Calculated properties

compound & symmetry & system & method & electronic heat capacity coefficient γ [mJ/(mol K²)] \\
\hline
RuPN & Pmn2$_1$, No. 31 & ordered variant in Pm & PBEsol+DMFT & 0.603 \\